Computed values

* Li5La5Si4N12 (space group P-4b2), Zr_La, Wyckoff position 2d (0, 0.5, 0.5): DD-RSH-CAM (remark: further charges may be stable) trap level E_t − E_v (+/-) 3.62 eV, trap depth E_c − E_t (+/-) 0.38 eV
* KHO (space group P21): GGA-PBEsol highest zone-center phonon frequency of the computed cell 3279 1/cm
* Ni2IrPd (space group R-3m): r²SCAN nickel electric field gradient (V_zz) -1.51 ×10²¹ V/m², Ni quadrupolar asymmetry parameter η_Q 0.00, magnitude of the Ni quadrupole coupling constant 5.91 MHz, max. NQR freq. (Ni) 2.96 MHz, palladium electric field gradient (V_zz) 4.57 ×10²¹ V/m², Pd quadrupolar asymmetry parameter η_Q 0.00
* La3Co2Ge4 (space group C2/m): r²SCAN 5d-projected local density of states at the Fermi level per eV per lanthanum atom 0.58, 4f-projected local density of states at the Fermi level per eV per lanthanum atom 0.081, 3d-projected local density of states at the Fermi level per eV per cobalt atom 0.75, 4s-projected local density of states at the Fermi level per eV per germanium atom 0.022, 4p-projected local density of states at the Fermi level per eV per germanium atom 0.22
* Fe2Ru4AlGe (space group R-3m): r²SCAN average volume per atom 13.2 A^3/atom
* YV2Si2 (space group I4/mmm): r²SCAN maximum ρλ over the transport axes 82.5 ×10⁻¹⁶ Ω m²
* Na4PmTm3Te8 (space group R-3m): r2SCAN+rVV10 average volume per atom 30.8 A^3/atom
* NaNi3O6 (space group Cmcm): r2SCAN+U+rVV10 (remark: the magnetic order is undecided) maximum on-site magnetic moment 0.92 μ_B, J_s 0.00 T, energy of the lowest non-ferromagnetic order relative to the ferromagnetic state 0.0 meV per magnetic atom